First-principles data

At the r²SCAN with HSE06 band edges level, Li_Mg in copper magnesium oxide (Cu₂MgO₄) in I4₁/a (at the chemical potentials of the host's decomposition phases) shows a defect formation energy with EF halfway between the VBM and CBM of 1.72 eV.
According to r²SCAN with HSE06 band edges, Caᵢ in CaB₂C₂ in I4/mcm (optimal growth conditions for forming the defect) (remark: further charges may be stable) has a defect formation energy with EF halfway between the VBM and CBM of 2.51 eV.